Calculated properties

monoclinic KV(SO4)2 [C2/m] (at 300 K) was studied in r2SCAN+U, where its frequency below which heat is carried in 100 nm grains (90%) equals 386 cm-1.
Within r²SCAN, monoclinic ordered BaGe0.5Si1.5O5 [P21] (at 300 K) is found to have a frequency below which heat is carried in 100 nm grains (50%) of 61 cm-1 and a frequency below which heat is carried in 100 nm grains (90%) of 403 cm-1.
Within r²SCAN, double perovskite strontium yttrium ruthenate (at 600 K) is found to have a frequency below which heat is carried in 100 nm grains (50%) of 66 cm-1 and a frequency below which heat is carried in 100 nm grains (90%) of 226 cm-1.
Si(SO4)2 [C2/m] (at 300 K) was studied in r2SCAN+rVV10, where its frequency below which heat is carried in 100 nm grains (50%) equals 135 cm-1 and its frequency below which heat is carried in 100 nm grains (90%) equals 294 cm-1.
orthorhombic BeSnAsP [I212121] (at 600 K) was studied in r²SCAN, where its frequency below which heat is carried in 100 nm grains (50%) equals 66 cm-1 and its frequency below which heat is carried in 100 nm grains (90%) equals 135 cm-1.
monoclinic CrCl3 (chromium trichloride) [C2/m] (at 600 K) was studied in r2SCAN+U+rVV10, where its frequency below which heat is carried in 100 nm grains (50%) equals 71 cm-1 and its frequency below which heat is carried in 100 nm grains (90%) equals 164 cm-1.
Within r²SCAN, tetragonal ZnGaAlSe4 [I-4] (at 300 K) is found to have a frequency below which heat is carried in 100 nm grains (50%) of 51 cm-1 and a frequency below which heat is carried in 100 nm grains (90%) of 105 cm-1.
Within r²SCAN, monoclinic SrMgP2O7 (strontium magnesium pyrophosphate) [P21/c] (at 300 K) is found to have a frequency below which heat is carried in 100 nm grains (50%) of 66 cm-1 and a frequency below which heat is carried in 100 nm grains (90%) of 225 cm-1.